antifluorite sodium selenide (space group Fm-3m), As-for-Se substitution | r2SCAN+rVV10 with HSE06 band edges | donor level (+1/0) above Ev: 0.66 eV | donor level (+1/0) below Ec: 2.39 eV | acceptor level (0/-1) above Ev: 1.88 eV | acceptor level (0/-1) below Ec: 1.17 eV
orthorhombic CsHg2 (space group Imma) | r2SCAN | unscreened Drude plasma frequency ħω_p: 2.76 eV | minimum unscreened plasma energy over polarizations: 2.49 eV | first (lowest) plasmon energy: 6.22 eV | solar absorptivity of the opaque material: 62 % | T_lum (film thickness 10 nm): 64 % | width of the hyperbolic region: 0.00 eV
monoclinic CsTlSiSe2S (space group C2/m) | r2SCAN+rVV10 shifted to the HSE06 gap | direct optical absorption onset E_onset at 1 μm⁻¹: 3.26 eV | theoretical optical absorption onset relative to Eg: 0.19 eV | direct optical absorption onset E_onset at 10 μm⁻¹: 3.44 eV | absorption coefficient at 589 nm from direct transitions: 0.00 per μm | ideal PCE at 0.5 μm absorber thickness (direct transitions only): 2.3 %
Sr2HfZrO6 (space group I4/m) | r2SCAN | direction-averaged optical dielectric constant: 4.165 | directionally averaged long-wavelength refractive index: 2.041 | ne − no: 0.026
triclinic BiSe2S3F (space group P1) | PET-MAD-S 1.6+D3(BJ) (machine-learned potential) | arithmetic mean of the Voigt and Reuss shear moduli: 9.78 GPa | modulus of elasticity (Hill average): 24.31 GPa | Poisson's ratio (Voigt–Reuss–Hill average): 0.242
Eu2Pd2In (space group C2/c) | r2SCAN | local magnetic moment on Eu: 6.82 Bohr magnetons | local magnetic moment on Pd: -0.04 Bohr magnetons
cubic PaFe4P12 (space group Im-3) | r2SCAN | total magnetic moment per atom: 0.06 μB/atom
orthorhombic Mg5Ag2 (space group Ibam) | r2SCAN | width of the hyperbolic region: 0.00 eV | mean imaginary dielectric constant ε₂ due to interband transitions at wavelengths of 800 to 2500 nm: 35
cubic ScIrPtSn (space group F-43m) | r2SCAN | average Bader volume of Sc: 9.7 Å³ | average Bader volume of Ir: 22.0 Å³ | average Bader volume of Pt: 21.2 Å³ | average Bader volume of Sn: 15.9 Å³
orthorhombic Sc6TiIn5 (space group Cmmm) | r2SCAN | worst-axis resistivity scaling figure of merit ρ0 × λ: 38.2 ×10⁻¹⁶ Ω m² | transport spin polarisation: -31 %
orthorhombic FrScF4 (space group Cmcm) | r2SCAN shifted to the HSE06 gap | long-wavelength refractive index: 1.49 | electronic contribution to the dielectric constant: 2.21 | refractive index n (λ = 589 nm): 1.50 | birefringence in the long-wavelength limit: 0.031 | birefringence at a wavelength of 589 nm: 0.033 | Abbe number Vd: 81
D022 niobium trialuminide | r2SCAN+rVV10 | formation energy: -0.48 eV atom⁻¹
tetragonal Co2AuTe4 (space group I41/amd), Ni-for-Co substitution, 1 out of 8 | HSE06 | D(E) averaged from about 0.4 eV below to about 0.4 eV above EF: 0.229 states/eV per atom
CuPtAsS2 (space group Cmc21) | HSE06 | theoretical minimum direct energy gap: 1.08 eV | theoretical band-gap energy (incl. SOC): 0.42 eV | theoretical minimum direct band gap with spin-orbit coupling: 1.13 eV
monoclinic AgInGa4Te8 (space group C2) | r2SCAN + SOC (remark: The undoped crystal's own electrons and holes change the coefficient by 10 μV/K or more up to 10¹⁸ per cm³ at 600 K and up to 10¹⁹ at 900 K, and the second set's often at heavier doping and lower temperature too. Those values, of which some even have their sign reversed, hang on the gap, and on giving electrons and holes the same relaxation time. r2SCAN usually makes a gap too narrow. HSE06 gives these bands a gap of 0.75 eV) | relaxation-time-normalized conductivity at 300 K (undoped, third-highest principal value): 0.00021 ×10¹⁸ per Ω m s | relaxation-time-normalized conductivity at 600 K (undoped, third-highest principal value): 0.046 ×10¹⁸ per Ω m s | relaxation-time-normalized conductivity at 900 K (undoped, third-highest principal value): 0.37 ×10¹⁸ per Ω m s
h-boron nitride, N-on-B antisite adjacent to an Al-for-B substitution | r2SCAN | double donor level (+2/+1) above Ev: 0.26 eV | donor level (+1/0) above Ev: 1.73 eV
tetragonal LaCoSb2 (space group I4/mmm) | r2SCAN | total magnetic moment per atom: 0.00 μB/atom
orthorhombic SrIrIn3 (space group Pnma) | r2SCAN | DOS at EF with SOC: 0.53 per eV per atom
rhombohedral ZrNb6Cl18 (space group R-3) | r2SCAN+rVV10 | average volume per atom: 24.6 Å3/atom
Cu2MnSiS4 (space group Pmn21), at 600 K | r2SCAN | lattice thermal conductivity: 2.1 W/mK | phonon thermal conductivity of the isotopically pure crystal: 2.1 W/mK | phonon thermal conductivity for a grain size of 100 nm: 1.4 W/mK | lattice thermal diffusivity: 0.97 mm²/s | ρc_v: 2.17 MJ/(m³ K) | heat-capacity-weighted relative anharmonic linewidth (% of phonon frequency): 6.0
tetragonal RhSnSbO6 (space group P42nm) | r2SCAN shifted to the HSE06 gap | direct optical absorption onset E_onset at 1 μm⁻¹: 3.50 eV | theoretical optical absorption onset relative to Eg: 0.85 eV | direct optical absorption onset E_onset at 10 μm⁻¹: 3.99 eV | absorption coefficient at 589 nm from direct transitions: 0.00 per μm | ideal PCE at 0.5 μm absorber thickness (direct transitions only): 1.7 %
rhombohedral YCuAu4Zn2 (space group R-3m) | r2SCAN | average volume per atom: 17.7 Å3/atom
triclinic ZnGa2Te2S2 (space group P1) | r2SCAN+rVV10 and r2SCAN | frequency of the strongest Raman-active phonon: 157 cm⁻¹ | strongest Raman peak area as % of total spectral area: 30 | Raman scattering efficiency of the most intense mode: 3200 ×10⁻⁹ per cm per sr | Raman scattering efficiency integrated over the whole spectrum: 11000 ×10⁻⁹ per cm per sr | mean optical dielectric constant: 7.41
orthorhombic bromine monochloride (space group Cmcm), valence-band holes | HSE06 + SOC | Seebeck coefficient S at T = 900 K and doping concentration 1e+18 cm⁻³: 820 μV/K | Seebeck coefficient S at T = 900 K and doping concentration 1e+19 cm⁻³: 622 μV/K | Seebeck coefficient S at T = 900 K and doping concentration 1e+20 cm⁻³: 425 μV/K | Seebeck coefficient S at T = 900 K and doping concentration 1e+21 cm⁻³: 231 μV/K